PBEsol gives Sc2Se3 (space group C2/m) a lowest optical phonon at the zone centre (negative if imaginary) of 58.56 cm⁻¹.

r2SCAN predicts that PtNi₂Pb intermetallic (space group I-4m2) (on the lattice of PtNi2Ga) has a lowest optical phonon at the zone centre (negative if imaginary) of 182.8 cm⁻¹.

SevenNet-0 (machine-learned potential) predicts that ZrPt2Cu (space group I4/mmm) has a lowest optical phonon at the zone centre (negative if imaginary) of 85.55 cm⁻¹.

HISS gives Mg2AgGaTe4 (space group I-42m) a lowest optical phonon at the zone centre (negative if imaginary) of 43.49 cm⁻¹.

r2SCAN predicts that full-Heusler MnCo₂Al (+2.4% biaxial strain in the (111) plane, other dimensions held) has a lowest optical phonon at the zone centre (negative if imaginary) of 214.3 cm⁻¹.

r2SCAN+D3(BJ) predicts that CdHfO₃ (cadmium hafnium oxide) (space group R-3) has a lowest optical phonon at the zone centre (negative if imaginary) of 107.9 cm⁻¹, a mean electronic relative permittivity of 4.288, a long-wavelength refractive index (mean over directions) of 2.071 and a birefringence (extraordinary less ordinary index) of -0.085.

PET-OMAD-S (machine-learned potential) predicts that Ta₄NbW intermetallic (space group C2/m) (+0.8% biaxial strain in the (010) plane) has a lowest optical phonon at the zone centre (negative if imaginary) of 94.92 cm⁻¹.

MACE-MPA-0 (machine-learned potential) gives NaLi2AgI4 (space group I-42m) a lowest optical phonon at the zone centre (negative if imaginary) of 33.71 cm⁻¹.

rVV10 predicts that GaSb₃Se₄Te₂ (space group R3m) (+1.6% biaxial strain in the (0001) plane) has a lowest optical phonon at the zone centre (negative if imaginary) of -27.64 cm⁻¹.

vdW-DF-cx predicts that Li₂PbSi (lithium lead silicide) (space group F-43m) has a lowest optical phonon at the zone centre (negative if imaginary) of 139.5 cm⁻¹.

HSEsol gives NiPt intermetallic (space group P4/mmm) (on the lattice of RuPt) a lowest optical phonon at the zone centre (negative if imaginary) of 132.5 cm⁻¹.

SevenNet-0 (machine-learned potential) gives SrLi₂ intermetallic (space group P6/mmm) a lowest optical phonon at the zone centre (negative if imaginary) of 138.0 cm⁻¹.

MACE-MPA-0 (machine-learned potential) gives CuO (copper oxide) (space group F-43m) (+1.2% uniaxial strain along [110]) a lowest optical phonon at the zone centre (negative if imaginary) of 283.2 cm⁻¹.

rVV10 predicts that C₁₂H₁₈Cd₂Cl₄N₆Se₂ (space group P-1) has a lowest optical phonon at the zone centre (negative if imaginary) of 38.94 cm⁻¹.

HSE06 predicts that Ti₅Cu intermetallic (space group Cmmm) has a lowest optical phonon at the zone centre (negative if imaginary) of 113.3 cm⁻¹.

r2SCAN gives GePb2Si2C4Sn (space group P1) (+1% uniaxial strain along [001]) a lowest optical phonon at the zone centre (negative if imaginary) of 88.59 cm⁻¹.

MACE-MPA-0 (machine-learned potential) gives AuPO₄ (space group I-4) a lowest optical phonon at the zone centre (negative if imaginary) of 159.6 cm⁻¹.

PBEsol gives Ni₅SiAs (space group P4/mmm) (+1% uniaxial strain along [001]) a lowest optical phonon at the zone centre (negative if imaginary) of 147.8 cm⁻¹.

LDA gives 1T-SnSe₂ (space group P-3m1) (+1.5% uniaxial strain along [11-20]) a lowest optical phonon at the zone centre (negative if imaginary) of 130.0 cm⁻¹.

PBEsol predicts that Ti2FeB6 (space group R-3m) has a lowest optical phonon at the zone centre (negative if imaginary) of 177.6 cm⁻¹.

rVV10 predicts that Ti₃Se₂ (titanium selenide) (space group I4/mmm) has a lowest optical phonon at the zone centre (negative if imaginary) of 80.49 cm⁻¹.

r2SCAN+D3(BJ)-ATM gives KLaTi₂O₆ (potassium lanthanum titanium oxide) (space group C2/m) (+2% uniaxial strain along [010]) a lowest optical phonon at the zone centre (negative if imaginary) of 22.12 cm⁻¹, a mean electronic relative permittivity of 3.485 and a long-wavelength refractive index (mean over directions) of 1.867.

HSE06 gives Nb5Hf (space group C2/m) a lowest optical phonon at the zone centre (negative if imaginary) of 83.42 cm⁻¹.

PET-OMat-S (machine-learned potential) predicts that ZnCd₃Se₂Te₂ (space group Cmm2) has a lowest optical phonon at the zone centre (negative if imaginary) of 37.17 cm⁻¹, a mean lattice thermal conductivity at 300 K of 3.735 W/(m K) and a mean lattice thermal conductivity at 300 K with a single isotope of each element of 3.782 W/(m K).

AM05 gives CaMgO₂ (calcium magnesium oxide) (space group P4/nmm) a lowest optical phonon at the zone centre (negative if imaginary) of -110.1 cm⁻¹, a mean electronic relative permittivity of 3.625, a long-wavelength refractive index (mean over directions) of 1.904 and a birefringence (extraordinary less ordinary index) of 0.090.

SevenNet-l3i5 (machine-learned potential) gives AuAg₄CuSn₄ intermetallic (space group Pm) a lowest optical phonon at the zone centre (negative if imaginary) of 20.67 cm⁻¹.

PET-MAD-S 1.6 (machine-learned potential) gives AuZnGa2 (space group Cmcm) a lowest optical phonon at the zone centre (negative if imaginary) of 45.41 cm⁻¹.

SevenNet-l3i5 (machine-learned potential) gives BeZn3Se2Te2 (space group Pmm2) a lowest optical phonon at the zone centre (negative if imaginary) of 42.82 cm⁻¹.

BLYP gives CsAgCdTe2 (space group I-4m2) a lowest optical phonon at the zone centre (negative if imaginary) of 25.52 cm⁻¹.

vdW-DF3-opt2 gives FeGaGe (space group F-43m) a lowest optical phonon at the zone centre (negative if imaginary) of 186.2 cm⁻¹.

MACE-MPA-0 (machine-learned potential) predicts that In₄Bi intermetallic (space group P-3m1) (-0.8% uniaxial strain along [1-100]) has a lowest optical phonon at the zone centre (negative if imaginary) of 11.68 cm⁻¹.

PBEsol predicts that MoPt2-type VPt2 (space group Immm) (+2% biaxial strain in the (001) plane, other dimensions held) has a lowest optical phonon at the zone centre (negative if imaginary) of 100.2 cm⁻¹.